Ti2Sn in Cmmm | r²SCAN | cell volume V (12 atoms) 219.8 Å³
LiBSe2 in I-42d | r²SCAN+rVV10 | cell volume V (16 atoms) 281.0 Å³ | volume per atom 17.56 Å³
Li5AgCu in Imm2 | PBEsol | cell volume V 214.5 Å³ | number of formula units Z 2 | volume per atom 15.32 Å³
Li2AgIn in Fm-3m | LDA | cell volume V (Z = 4) 246.8 Å³ | volume per atom 15.42 Å³